r²SCAN+rVV10 gives tetragonal NiO (P4₂/mmc) a unit cell volume of 38.23 Å³, a number of atoms in the cell of 4 and a volume per atom of 9.557 Å³.
r²SCAN predicts that trigonal In₃NSb₂ (P3m1) has a unit cell volume of 168.7 Å³ and a number of atoms in the cell of 6.
r²SCAN predicts that TiIr5Al4 (P4/mmm) has a unit cell volume of 137.3 Å³ and a number of atoms in the cell of 10.
r²SCAN gives cubic Li₁₂MgZn₁₂Ga₄Ge₁₆ (I4̄3m) a unit cell volume of 1639 Å³ and a number of atoms in the cell of 90.
SevenNet-0 (machine-learned potential) gives AlB2-type CaSi₂ a unit cell volume (Z = 1) of 61.37 Å³.
PET-MAD-S 1.6 (machine-learned potential) predicts that RhPt5 (P4/mmm) has a unit cell volume (Z = 1) of 90.78 Å³.
DFT-LDA gives trigonal Ge₃S₄Te₂ (P3̄m1) a unit cell volume (Z = 1) of 186.8 Å³ and a volume per atom of 20.76 Å³.
r²SCAN gives tetragonal ScZr₄N₅ (I4/m) a unit cell volume of 238.2 Å³ and a number of formula units Z of 2.